We ran PET-OMat-S (machine-learned potential) on RuB in P-6m2 and found that its conventional cell volume is 20.29 Å³, its number of formula units Z is 1 and its volume per atom is 10.14 Å³.
We ran GGA-PBEsol on Al3InSb4 in P-43m and found that its conventional cell volume is 244.3 Å³, its number of formula units Z is 1 and its volume per atom is 30.54 Å³.
We ran r2SCAN+D3(BJ) on TiTe in P4/nmm and found that its conventional cell volume is 88.90 Å³, its number of formula units Z is 2 and its volume per atom is 22.23 Å³.
When CoAl4 in I4/mmm is calculated with LDA, the conventional cell volume is 138.9 Å³, the number of formula units Z is 2 and the volume per atom is 13.89 Å³.
We ran GGA-PBEsol on Ni2In3Au5Ag2 in Imm2 and found that its conventional cell volume (Z = 2) is 401.7 Å³ and its volume per atom is 16.74 Å³.
When Zn2SiO4-III in Pnma is calculated with r2SCANh, the conventional cell volume is 345.2 Å³, the number of atoms in the cell is 28 and the volume per atom is 12.33 Å³.
We ran r²SCAN on LiRuIn2 in F-43m and found that its conventional cell volume (16 atoms) is 275.4 Å³.
We ran r2SCAN+rVV10 on K2CdZnAs2 in Ibam and found that its conventional cell volume is 607.4 Å³ and its number of atoms in the cell is 24.
We ran MACE-MPA-0+D3(BJ) (machine-learned potential) on Ag3TaSb2O9 in P-3m1 and found that its conventional cell volume is 188.6 Å³, its number of atoms in the cell is 15 and its volume per atom is 12.57 Å³.
We ran GGA-PBEsol on hcp Co and found that its conventional cell volume (2 atoms) is 20.66 Å³.
When SrTeO3 in Pnnm is calculated with r2SCANh, the conventional cell volume is 1569 Å³ and the number of atoms in the cell is 80.
We ran MACE-MPA-0 (machine-learned potential) on Nb2AlMo in P4/mmm and found that its conventional cell volume is 67.54 Å³ and its number of atoms in the cell is 4.
We ran HSE on Sc3In2Ga in P4/mmm and found that its conventional cell volume is 126.7 Å³, its number of atoms in the cell is 6 and its volume per atom is 21.12 Å³.
When TaMo5Rh2 in P-4m2 is calculated with GGA-PBEsol, the conventional cell volume (8 atoms) is 122.0 Å³ and the volume per atom is 15.25 Å³.
We ran GGA-PBEsol on AuBiOS in Cmme and found that its conventional cell volume (16 atoms) is 286.9 Å³.
We ran PET-MAD-S 1.6 (machine-learned potential) on SnIn2S2Te2 in I-4m2 and found that its conventional cell volume is 390.2 Å³ and its number of formula units Z is 2.